compound & symmetry & functional & result \\
\hline
ordered HgSe$_{0.8}$Te$_{0.2}$ & R3m & PBEsol & cell volume (hexagonal axes, 30 atoms) 898.0 Å³; volume per atom 29.93 Å³ \\
ZrFeAs & Pnma & r2SCAN & unit cell volume (Z = 4) 192.1 Å³ \\